Computed values

We ran r2SCAN+U on CoH3F6 (P-1) and found that its unit-cell volume is 245.4 Å³ and its number of formula units Z is 2. We ran PBE on HgCuSBr (Pmma) and found that its cell volume V is 403.3 Å³ and its number of formula units Z is 4. When omeiite (OsAs2) is calculated with SevenNet-l3i5 (machine-learned potential), the cell volume is 104.9 Å³ and the number of atoms in the cell is 6. When Cu2BaTe2 (P-3m1) is calculated with SevenNet-l3i5 (machine-learned potential), the unit-cell volume is 140.4 Å³, the number of atoms in the cell is 5 and the volume per atom is 28.08 Å³.